{"compound": "amorphous GeO2", "system": "Rh on Ge's site, mean over sites", "method": "HSE06", "remark": "this method missed its lab check; a learned potential made the glass; often inside a band", "vertical charge transition level above the VBM, charge -1 to -2 [eV]": 6.31, "-1 → -2 charge transition level below the conduction band bottom, atoms fixed in the relaxed structure of charge state -1 [eV]": -1.12}
{"compound": "amorphous Al–Si–O (25 at.% Al, 12.5 at.% Si and 62.5 at.% O)", "system": "C replacing O, mean over sites", "method": "HSE06", "remark": "this method missed its lab check; a learned potential made the glass; HSE06 spreads holes too much in silica; often inside a band", "vertical charge transition level above the VBM, charge +1 to +2 [eV]": -0.19, "+1 → +2 charge transition level below the conduction band bottom, atoms fixed in the relaxed structure of charge state +1 [eV]": 5.92}
{"compound": "amorphous Si–N–O (40 at.% Si, 40 at.% N and 20 at.% O)", "system": "Cl replacing N, mean over sites", "method": "HSE06", "remark": "this method missed its lab check in oxides; a learned potential made the glass; only 2 of 6 sites gave a value", "vertical charge transition level above the VBM, charge +1 to +2 [eV]": 0.41, "+1 → +2 charge transition level below the conduction band bottom, atoms fixed in the relaxed structure of charge state +1 [eV]": 4.33, "vertical charge transition level above the VBM, charge +1 to 0 [eV]": 3.97, "+1 → 0 charge transition level below the conduction band bottom, atoms fixed in the relaxed structure of charge state +1 [eV]": 0.77}
{"compound": "amorphous silicon-nitrogen (42.9 at.% Si and 57.1 at.% N)", "system": "H at an interstitial site, mean over sites", "method": "HSE06", "remark": "this method missed its lab check in oxides; a learned potential made the glass; only 1 of 12 sites gave a value", "vertical charge transition level above the VBM, charge -1 to 0 [eV]": 0.01, "-1 → 0 charge transition level below the conduction band bottom, atoms fixed in the relaxed structure of charge state -1 [eV]": 3.91}